Computed values

Zn2ScO2(PO4) (space group C2/c)
functional: r²SCAN shifted to the HSE06 gap
direct absorption edge (α = 1 μm⁻¹): 5.02 eV
calculated excess of the optical onset over the energy gap: 0.07 eV
direct absorption edge (α = 10 μm⁻¹): 6.04 eV
α_dir(589 nm): 0.00 per μm
ideal solar conversion efficiency of a 0.5 micron thick PV cell without phonon-assisted absorption: 0.0 %

Er(OH)2Br (space group P21/m)
functional: r²SCAN+rVV10 shifted to the HSE06 gap
remark: 4f levels left out
direct absorption edge (α = 1 μm⁻¹): 5.84 eV
calculated excess of the optical onset over the energy gap: 0.60 eV
direct absorption edge (α = 10 μm⁻¹): 6.21 eV
α_dir(589 nm): 0.00 per μm
ideal solar conversion efficiency of a 0.5 micron thick PV cell without phonon-assisted absorption: 0.0 %

NaTlI2 (space group R-3m)
functional: r²SCAN shifted to the HSE06 gap with spin–orbit coupling
direct absorption edge (α = 1 μm⁻¹): 3.21 eV
calculated excess of the optical onset over the energy gap: 0.23 eV
direct absorption edge (α = 10 μm⁻¹): 3.76 eV
α_dir(589 nm): 0.00 per μm
ideal solar conversion efficiency of a 0.5 micron thick PV cell without phonon-assisted absorption: 2.6 %

LuSbI6 (space group C2)
functional: r²SCAN shifted to the HSE06 gap with spin–orbit coupling
direct absorption edge (α = 1 μm⁻¹): 2.83 eV
calculated excess of the optical onset over the energy gap: 0.07 eV
direct absorption edge (α = 10 μm⁻¹): 2.93 eV
α_dir(589 nm): 0.00 per μm
ideal solar conversion efficiency of a 0.5 micron thick PV cell without phonon-assisted absorption: 6.5 %

C5H4N4O (space group P21/c)
functional: r²SCAN+rVV10 shifted to the HSE06 gap
direct absorption edge (α = 1 μm⁻¹): 4.24 eV
calculated excess of the optical onset over the energy gap: 0.03 eV
direct absorption edge (α = 10 μm⁻¹): 4.30 eV
α_dir(589 nm): 0.00 per μm
ideal solar conversion efficiency of a 0.5 micron thick PV cell without phonon-assisted absorption: 0.0 %

potassium sodium lithium hydride (KNa2LiH4) (space group Cmcm)
functional: r²SCAN shifted to the HSE06 gap
direct absorption edge (α = 1 μm⁻¹): 5.16 eV
calculated excess of the optical onset over the energy gap: 0.36 eV
direct absorption edge (α = 10 μm⁻¹): 5.54 eV
α_dir(589 nm): 0.00 per μm
ideal solar conversion efficiency of a 0.5 micron thick PV cell without phonon-assisted absorption: 0.0 %

C6H16Cl2GeP2 (space group C2/c)
functional: r²SCAN+rVV10 shifted to the HSE06 gap
direct absorption edge (α = 1 μm⁻¹): 4.72 eV
calculated excess of the optical onset over the energy gap: 0.04 eV
direct absorption edge (α = 10 μm⁻¹): 4.84 eV
α_dir(589 nm): 0.00 per μm
ideal solar conversion efficiency of a 0.5 micron thick PV cell without phonon-assisted absorption: 0.0 %

C12H14N2O8S2 (space group P21/c)
functional: r²SCAN+rVV10 shifted to the HSE06 gap
direct absorption edge (α = 1 μm⁻¹): 4.77 eV
calculated excess of the optical onset over the energy gap: 0.08 eV
direct absorption edge (α = 10 μm⁻¹): 5.63 eV
α_dir(589 nm): 0.00 per μm
ideal solar conversion efficiency of a 0.5 micron thick PV cell without phonon-assisted absorption: 0.0 %

beryllium indium vanadium fluoride (BeInVF6) (space group P1)
functional: r²SCAN+U+rVV10 shifted to the HSE06 gap
direct absorption edge (α = 1 μm⁻¹): 2.99 eV
calculated excess of the optical onset over the energy gap: 0.00 eV
α_dir(589 nm): 0.00 per μm
ideal solar conversion efficiency of a 0.5 micron thick PV cell without phonon-assisted absorption: 3.9 %

BiAlTeO6 (space group P-31c)
functional: r²SCAN shifted to the HSE06 gap
direct absorption edge (α = 1 μm⁻¹): 4.07 eV
calculated excess of the optical onset over the energy gap: 0.30 eV
direct absorption edge (α = 10 μm⁻¹): 4.50 eV
α_dir(589 nm): 0.00 per μm
ideal solar conversion efficiency of a 0.5 micron thick PV cell without phonon-assisted absorption: 0.0 %

rubidium sodium lithium selenide (Rb2NaLiSe2) (space group Ibam)
functional: r²SCAN+rVV10 shifted to the HSE06 gap
direct absorption edge (α = 1 μm⁻¹): 3.25 eV
calculated excess of the optical onset over the energy gap: 0.10 eV
direct absorption edge (α = 10 μm⁻¹): 4.17 eV
α_dir(589 nm): 0.00 per μm
ideal solar conversion efficiency of a 0.5 micron thick PV cell without phonon-assisted absorption: 2.4 %

MgGaBr3 (space group Pnma)
functional: r²SCAN+rVV10 shifted to the HSE06 gap
direct absorption edge (α = 1 μm⁻¹): 3.91 eV
calculated excess of the optical onset over the energy gap: 0.61 eV
direct absorption edge (α = 10 μm⁻¹): 4.22 eV
α_dir(589 nm): 0.00 per μm
ideal solar conversion efficiency of a 0.5 micron thick PV cell without phonon-assisted absorption: 0.1 %

NaV3O6(SO4)2 (space group R32)
functional: r²SCAN shifted to the HSE06 gap
direct absorption edge (α = 1 μm⁻¹): 3.93 eV
calculated excess of the optical onset over the energy gap: 0.46 eV
direct absorption edge (α = 10 μm⁻¹): 4.36 eV
α_dir(589 nm): 0.00 per μm
ideal solar conversion efficiency of a 0.5 micron thick PV cell without phonon-assisted absorption: 0.3 %

C11H20PPd (space group P-1)
functional: r²SCAN+rVV10 shifted to the HSE06 gap
direct absorption edge (α = 1 μm⁻¹): 3.41 eV
calculated excess of the optical onset over the energy gap: 0.15 eV
direct absorption edge (α = 10 μm⁻¹): 3.73 eV
α_dir(589 nm): 0.00 per μm
ideal solar conversion efficiency of a 0.5 micron thick PV cell without phonon-assisted absorption: 1.0 %

NaLaScNbO6 (space group C2/m)
functional: r²SCAN shifted to the HSE06 gap
direct absorption edge (α = 1 μm⁻¹): 4.93 eV
calculated excess of the optical onset over the energy gap: 0.26 eV
direct absorption edge (α = 10 μm⁻¹): 5.40 eV
α_dir(589 nm): 0.00 per μm
ideal solar conversion efficiency of a 0.5 micron thick PV cell without phonon-assisted absorption: 0.0 %

CeMgTeO6 (space group P-31c)
functional: r²SCAN shifted to the HSE06 gap
direct absorption edge (α = 1 μm⁻¹): 3.41 eV
calculated excess of the optical onset over the energy gap: 0.09 eV
direct absorption edge (α = 10 μm⁻¹): 3.80 eV
α_dir(589 nm): 0.00 per μm
ideal solar conversion efficiency of a 0.5 micron thick PV cell without phonon-assisted absorption: 1.5 %

beryllium gallium aluminum selenide (BeGaAlSe4) (space group I-4)
functional: r²SCAN shifted to the HSE06 gap
direct absorption edge (α = 1 μm⁻¹): 2.88 eV
calculated excess of the optical onset over the energy gap: 0.08 eV
direct absorption edge (α = 10 μm⁻¹): 3.63 eV
α_dir(589 nm): 0.00 per μm
ideal solar conversion efficiency of a 0.5 micron thick PV cell without phonon-assisted absorption: 5.9 %

C7H10ClN (space group Pca21)
functional: r²SCAN+rVV10 shifted to the HSE06 gap
direct absorption edge (α = 1 μm⁻¹): 5.28 eV
calculated excess of the optical onset over the energy gap: 0.11 eV
direct absorption edge (α = 10 μm⁻¹): 5.37 eV
α_dir(589 nm): 0.00 per μm
ideal solar conversion efficiency of a 0.5 micron thick PV cell without phonon-assisted absorption: 0.0 %

AcIBr2 (space group Cmcm)
functional: r²SCAN+rVV10 shifted to the HSE06 gap
direct absorption edge (α = 1 μm⁻¹): 4.71 eV
calculated excess of the optical onset over the energy gap: 0.91 eV
direct absorption edge (α = 10 μm⁻¹): 5.19 eV
α_dir(589 nm): 0.00 per μm
ideal solar conversion efficiency of a 0.5 micron thick PV cell without phonon-assisted absorption: 0.0 %

MgS (space group P42/mnm)
functional: r²SCAN shifted to the HSE06 gap
direct absorption edge (α = 1 μm⁻¹): 4.59 eV
calculated excess of the optical onset over the energy gap: 0.10 eV
direct absorption edge (α = 10 μm⁻¹): 5.67 eV
α_dir(589 nm): 0.00 per μm
ideal solar conversion efficiency of a 0.5 micron thick PV cell without phonon-assisted absorption: 0.0 %

rubidium nickel scandium chloride (RbNiScCl6) (space group P312)
functional: r²SCAN+U+rVV10 shifted to the HSE06 gap
direct absorption edge (α = 1 μm⁻¹): 4.92 eV
calculated excess of the optical onset over the energy gap: 0.33 eV
direct absorption edge (α = 10 μm⁻¹): 5.00 eV
α_dir(589 nm): 0.00 per μm
ideal solar conversion efficiency of a 0.5 micron thick PV cell without phonon-assisted absorption: 0.0 %

C16H20Cl2NiO10 (space group P-1)
functional: r²SCAN+rVV10 shifted to the HSE06 gap
direct absorption edge (α = 1 μm⁻¹): 4.79 eV
calculated excess of the optical onset over the energy gap: 0.44 eV
direct absorption edge (α = 10 μm⁻¹): 4.91 eV
α_dir(589 nm): 0.00 per μm
ideal solar conversion efficiency of a 0.5 micron thick PV cell without phonon-assisted absorption: 0.0 %

C5H3AgN6 (space group P21/c)
functional: r²SCAN+rVV10 shifted to the HSE06 gap
direct absorption edge (α = 1 μm⁻¹): 3.03 eV
calculated excess of the optical onset over the energy gap: 0.47 eV
direct absorption edge (α = 10 μm⁻¹): 3.06 eV
α_dir(589 nm): 0.00 per μm
ideal solar conversion efficiency of a 0.5 micron thick PV cell without phonon-assisted absorption: 3.4 %

CsPO2S (space group P21/c)
functional: r²SCAN shifted to the HSE06 gap
direct absorption edge (α = 1 μm⁻¹): 5.90 eV
calculated excess of the optical onset over the energy gap: 0.32 eV
direct absorption edge (α = 10 μm⁻¹): 6.28 eV
α_dir(589 nm): 0.00 per μm
ideal solar conversion efficiency of a 0.5 micron thick PV cell without phonon-assisted absorption: 0.0 %

cesium lanthanum holmium selenide (Cs3LaHo2Se6) (space group C2/m)
functional: r²SCAN+rVV10 shifted to the HSE06 gap
remark: 4f levels left out
direct absorption edge (α = 1 μm⁻¹): 3.25 eV
calculated excess of the optical onset over the energy gap: 0.56 eV
direct absorption edge (α = 10 μm⁻¹): 3.39 eV
α_dir(589 nm): 0.00 per μm
ideal solar conversion efficiency of a 0.5 micron thick PV cell without phonon-assisted absorption: 2.2 %

cadmium gallium chromium oxide (Cd2Ga3CrO8) (space group R-3m)
functional: r²SCAN+U shifted to the HSE06 gap
direct absorption edge (α = 1 μm⁻¹): 4.01 eV
calculated excess of the optical onset over the energy gap: 0.74 eV
direct absorption edge (α = 10 μm⁻¹): 4.70 eV
α_dir(589 nm): 0.00 per μm
ideal solar conversion efficiency of a 0.5 micron thick PV cell without phonon-assisted absorption: 0.1 %

MgCdS2 (space group Cm)
functional: r²SCAN shifted to the HSE06 gap
direct absorption edge (α = 1 μm⁻¹): 3.19 eV
calculated excess of the optical onset over the energy gap: 0.07 eV
direct absorption edge (α = 10 μm⁻¹): 4.12 eV
α_dir(589 nm): 0.00 per μm
ideal solar conversion efficiency of a 0.5 micron thick PV cell without phonon-assisted absorption: 2.9 %

cesium copper vanadium fluoride (Cs2Cu3VF12) (space group C2/m)
functional: r²SCAN+U shifted to the HSE06 gap
direct absorption edge (α = 1 μm⁻¹): 3.56 eV
calculated excess of the optical onset over the energy gap: 0.27 eV
direct absorption edge (α = 10 μm⁻¹): 3.76 eV
α_dir(589 nm): 0.00 per μm
ideal solar conversion efficiency of a 0.5 micron thick PV cell without phonon-assisted absorption: 1.2 %

magnesium chromium tantalum oxide (Mg2CrTaO6) (space group P21/m)
functional: r²SCAN+U shifted to the HSE06 gap
direct absorption edge (α = 1 μm⁻¹): 4.60 eV
calculated excess of the optical onset over the energy gap: 0.66 eV
direct absorption edge (α = 10 μm⁻¹): 4.80 eV
α_dir(589 nm): 0.00 per μm
ideal solar conversion efficiency of a 0.5 micron thick PV cell without phonon-assisted absorption: 0.0 %

potassium gold bromide (KAuBr2) (space group R-3m)
functional: r²SCAN shifted to the HSE06 gap with spin–orbit coupling
direct absorption edge (α = 1 μm⁻¹): 4.88 eV
calculated excess of the optical onset over the energy gap: 0.77 eV
direct absorption edge (α = 10 μm⁻¹): 5.49 eV
α_dir(589 nm): 0.00 per μm
ideal solar conversion efficiency of a 0.5 micron thick PV cell without phonon-assisted absorption: 0.0 %

barium strontium indium chloride (BaSrIn2Cl6) (space group R3)
functional: r²SCAN+rVV10 shifted to the HSE06 gap
direct absorption edge (α = 1 μm⁻¹): 4.18 eV
calculated excess of the optical onset over the energy gap: 0.19 eV
direct absorption edge (α = 10 μm⁻¹): 4.33 eV
α_dir(589 nm): 0.00 per μm
ideal solar conversion efficiency of a 0.5 micron thick PV cell without phonon-assisted absorption: 0.0 %

NH4(C2HO4)(C2H2O4)·2H2O (space group P-1)
functional: r²SCAN+rVV10 shifted to the HSE06 gap
direct absorption edge (α = 1 μm⁻¹): 5.14 eV
calculated excess of the optical onset over the energy gap: 0.16 eV
direct absorption edge (α = 10 μm⁻¹): 6.40 eV
α_dir(589 nm): 0.00 per μm
ideal solar conversion efficiency of a 0.5 micron thick PV cell without phonon-assisted absorption: 0.0 %